Computed values

r²SCAN gives orthorhombic MoP2 (space group Cmc21) a theoretical density of 5.92 g/cm³, a cohesive energy of 4.69 eV atom⁻¹ and an electronic density of states at the Fermi level N(E_F) of 0.17 per eV per atom.

r²SCAN predicts that LuZrSb (space group I4/mmm) has a theoretical density of 8.81 g/cm³, a cohesive energy of 5.03 eV atom⁻¹ and an electronic density of states at the Fermi level N(E_F) of 0.89 per eV per atom.

r2SCAN+rVV10 gives hexagonal TlRh2SbO6 (space group P63/m) a theoretical density of 6.53 g/cm³, a decomposition energy (negative if stable) of 30 meV per atom and a cohesive energy of 4.54 eV atom⁻¹.

GGA-PBE predicts that BiI3 (space group R-3) has a theoretical density of 4.72 g/cm³, a decomposition energy (negative if stable) of -173 meV per atom and a cohesive energy of 2.10 eV atom⁻¹. In the lab, BiI3 (trigonal, D0_5 type, R-3) shows a density of 5.778 g/cm³.

r2SCAN+D4 predicts that trigonal ScGaBr6 (space group P312) has a theoretical density of 4.15 g/cm³ and a decomposition energy (negative if stable) of 44 meV per atom.

r²SCAN gives hexagonal NaSn2 (space group P6/mmm) a theoretical density of 5.52 g/cm³, a cohesive energy of 2.69 eV atom⁻¹ and an electronic density of states at the Fermi level N(E_F) of 0.33 per eV per atom.

r²SCAN gives fct CoPt a theoretical density of 15.79 g/cm³, a decomposition energy (negative if stable) of 3 meV per atom, a cohesive energy of 5.34 eV atom⁻¹ and an electronic density of states at the Fermi level N(E_F) of 0.70 per eV per atom. In the lab, CoPt (phase not stated) shows a density of 15.7 g/cm³ (X-ray density).

r2SCAN+rVV10 gives HfSe2S3 (space group Cmcm) a theoretical density of 4.97 g/cm³, a decomposition energy (negative if stable) of 99 meV per atom and a cohesive energy of 4.38 eV atom⁻¹.

r²SCAN gives rhombohedral B3CN3 (space group R3m) a theoretical density of 3.50 g/cm³, a decomposition energy (negative if stable) of 130 meV per atom and a cohesive energy of 6.85 eV atom⁻¹.

r2SCAN+U predicts that VSiO3 (space group R3c) has a theoretical density of 4.72 g/cm³ and a decomposition energy (negative if stable) of 322 meV per atom.

r2SCAN+U predicts that Li2Mn2O5 (space group P-1) has a theoretical density of 4.12 g/cm³.

r2SCAN+rVV10 predicts that Au2Sc3F15 (space group Cmmm) has a theoretical density of 4.39 g/cm³, a decomposition energy (negative if stable) of 36 meV per atom and a cohesive energy of 4.67 eV atom⁻¹.

r2SCAN+U+rVV10 gives trigonal Pb3FeAs8O24 (space group P-31m) a theoretical density of 6.37 g/cm³ and a decomposition energy (negative if stable) of 36 meV per atom.

r²SCAN gives rhombohedral Ru2B3 (space group R-3m) a theoretical density of 8.32 g/cm³, a cohesive energy of 6.50 eV atom⁻¹ and an electronic density of states at the Fermi level N(E_F) of 0.249 per eV per atom. Measurements on Ru2B3 (hexagonal, P63/mmc) find a density of 8.32 g/cm³ (theoretical density).

r²SCAN gives rhombohedral Ba2PbV2O8 (space group R-3m) a theoretical density of 5.85 g/cm³, a decomposition energy (negative if stable) of 25 meV per atom and a cohesive energy of 5.76 eV atom⁻¹.

r²SCAN gives trigonal PbYBiO6 (space group P312) a theoretical density of 7.75 g/cm³, a decomposition energy (negative if stable) of 51 meV per atom and a cohesive energy of 4.66 eV atom⁻¹.

r2SCAN+rVV10 predicts that monoclinic LaFeBeB (space group Pc) (nonmagnetic calculation) has a theoretical density of 6.24 g/cm³, a cohesive energy of 4.82 eV atom⁻¹ and an electronic density of states at the Fermi level N(E_F) of 0.628 per eV per atom.

vdW-DF-cx predicts that CaSnS2 (space group R-3m) has a theoretical density of 3.91 g/cm³.

GGA-PBE predicts that AcPt (space group Pnma) has a theoretical density of 12.48 g/cm³, a decomposition energy (negative if stable) of 6 meV per atom, a cohesive energy of 5.73 eV atom⁻¹ and an electronic density of states at the Fermi level N(E_F) of 0.54 per eV per atom.

r²SCAN gives trirutile-type Li2MoF6 a theoretical density of 3.74 g/cm³, a decomposition energy (negative if stable) of -46 meV per atom and a cohesive energy of 4.51 eV atom⁻¹.

r2SCAN+rVV10 gives CsAgF4 (space group I4/mcm) a theoretical density of 4.50 g/cm³, a decomposition energy (negative if stable) of 32 meV per atom and a cohesive energy of 3.18 eV atom⁻¹.

r²SCAN gives trigonal NaTlPdF6 (space group P-31c) a theoretical density of 5.82 g/cm³, a decomposition energy (negative if stable) of 26 meV per atom and a cohesive energy of 3.42 eV atom⁻¹.

GGA-PBE predicts that Lu4(CN2)3Cl6 (space group C2) has a theoretical density of 3.95 g/cm³, a decomposition energy (negative if stable) of 6 meV per atom and a cohesive energy of 5.64 eV atom⁻¹.

r²SCAN predicts that hexagonal MnFeP (space group P63mc) has a theoretical density of 6.54 g/cm³, a decomposition energy (negative if stable) of 223 meV per atom, a cohesive energy of 4.07 eV atom⁻¹ and an electronic density of states at the Fermi level N(E_F) of 0.50 per eV per atom.